At the r2SCAN level, Lu2O2Se [P63/mmc] shows a ΔE(VB1–VB2) of 0.00 eV.
According to r2SCAN, MoSi2-type OsAl2 has a ΔE(VB1–VB2) of 2.40 eV.
According to r2SCAN, NaAl2O2(PO4) [C2/c] has a ΔE(VB1–VB2) of 0.14 eV.
According to r2SCAN, RbAuO2 [Cmcm] has a ΔE(VB1–VB2) of 0.01 eV.
At the r2SCAN+rVV10 level, BaMgSe2 [Pnma] shows a ΔE(VB1–VB2) of 0.00 eV.
At the r2SCAN+rVV10 level, Rb3La3ZrSe8 [R-3m] shows a ΔE(VB1–VB2) of 0.00 eV.
At the r2SCAN+rVV10 level, Sr3CaS4 [P4/mmm] shows a ΔE(VB1–VB2) of 0.00 eV.
According to r2SCAN+rVV10, C16H13FN2O2 [P-1] has a ΔE(VB1–VB2) of 0.14 eV.